Calculated properties

Y2Zn2Te (No. 166) | r2SCAN | energy above the ground-state hull: 5 meV per atom | cohesive energy: 3.59 eV atom⁻¹ | Fermi-level density of states: 0.77 per eV per atom | Sommerfeld constant without mass enhancement: 9.05 mJ/(mol K²) | ρ: 5.98 g cm⁻³ | formation energy per atom including spin-orbit coupling: -0.894 eV atom⁻¹
WCo5 (P-62m) | PBEsol+DMFT | γel: 37.476 mJ/(mol K²)